Calculated properties

Crystal & Space group & Functional & Remark & Result \\
\hline
orthorhombic MnFeNiO$_{4}$ & Imma & LDA & - & magnetic moment 0.98 μB/formula unit \\
Pd8B & Pmmm & r2SCAN & the magnetic order is undecided & net moment 0.79 μB per formula unit \\
cubic Mg$_{5}$Sb$_{2}$Te$_{2}$ & F-43m & r2SCAN & - & total magnetic moment 0.00 μB/formula unit \\
Lu16O15Se8S & Cm & r²SCANh & - & total spin moment 0.00 μB/formula unit \\
V2WMoSe8 & P-6m2 & PBE & another spin order may be lower & total magnetic moment 1.83 μB per formula unit \\
triclinic In$_{17}$CrMo$_{3}$O$_{36}$ & P1 & r2SCAN & the magnetic order is undecided & total magnetic moment 3.00 μB/formula unit \\
monoclinic LiAs$_{2}$PO$_{7}$ & P2$_{1}$ & r2SCAN & - & magnetic moment per formula unit 0.00 μB \\
orthorhombic BaSn$_{2}$IF$_{5}$ & Pmma & r²SCAN+rVV10 & - & net magnetic moment 0.00 μB per formula unit \\
trigonal Ag$_{2}$Cr$_{2}$TiSe$_{6}$ & P-31m & HSEsol & other calculations of this phase find no net moment & net magnetic moment 6.00 μB per formula unit \\
L11 CuNi & - & PBEsol & - & magnetic moment per formula unit 0.09 μB \\
Ta2WVS8 & Pmm2 & HISS & another spin order may be lower & total magnetic moment 2.07 μB/formula unit \\
monoclinic YAuRu$_{2}$O$_{6}$ & Cm & r2SCAN & - & total magnetic moment 0.91 μB per formula unit \\
TiBiH & P4/nmm & rev-vdW-DF2 & - & magnetic moment 0.00 μB/formula unit \\
orthorhombic MnNiIrPt & Pmmm & HSE06 & another spin order may be lower & magnetic moment per formula unit 6.03 μB \\
monoclinic NaBP$_{2}$O$_{7}$ & P2$_{1}$/c & r²SCAN+rVV10 & - & net moment per formula unit 0.00 μB \\
orthorhombic CdMn$_{2}$O$_{4}$ (cadmium manganite) & Fddd & revPBE & - & net magnetic moment 0.00 μB/formula unit \\
orthorhombic CuFeTeSe & Pmm2 & r2SCAN & - & net magnetic moment 0.00 μB/formula unit \\
hexagonal Tm$_{6}$MnBi$_{2}$ & P-62m & r2SCAN & 4f moments left out & magnetic moment 0.85 μB/formula unit \\
orthorhombic CsFeNiF$_{5}$ & Imma & PBE+U & another spin order may be lower & net moment per formula unit 2.0 μB \\
tetragonal MnTiO$_{4}$ & I4$_{1}$md & PBE+U & - & total spin moment 3.0 μB/formula unit \\
hexagonal Cu$_{8}$VO$_{6}$ & P6$_{3}$cm & PBE+U & another spin order may be lower & magnetic moment 1.01 μB per formula unit \\
K2NbClF6 & Fmm2 & r²SCAN+rVV10 & - & net moment 0.00 μB per formula unit \\
tetragonal YSi$_{3}$ & I4/mmm & r2SCAN & - & total spin moment 0.00 μB/formula unit \\
monoclinic Ba$_{2}$CaNpO$_{6}$ & P2$_{1}$/c & r²SCAN+U & - & total spin moment 0.00 μB/formula unit \\
monoclinic MnAl$_{2}$B$_{6}$ & C2/m & PW91 & another spin order may be lower & net moment per formula unit 2.32 μB \\
orthorhombic BaZrS$_{3}$ (barium zirconium sulfide) & Cmc2$_{1}$ & r²SCAN+rVV10 & - & net moment 0.00 μB/formula unit \\
orthorhombic Ho$_{3}$Co$_{4}$Ga$_{4}$ & Immm & revTPSS & 4f moments left out & net moment per formula unit 0.00 μB \\
tetragonal Cd$_{2}$AsI & I-42d & r2SCAN & - & magnetic moment 0.00 μB per formula unit \\
cubic V$_{6}$GaSn & F4$_{1}$32 & PBE & - & magnetic moment 0.00 μB/formula unit \\
Mg3GeTe & R-3m & r²SCAN+rVV10 & - & net magnetic moment 0.00 μB/formula unit \\
Tb3Fe5O12 & Ia-3d & PBE & 4f moments left out & magnetic moment 5.0 μB/formula unit \\
monoclinic Mn$_{2}$IrCu & C2/m & revPBE & - & magnetic moment per formula unit 0.00 μB \\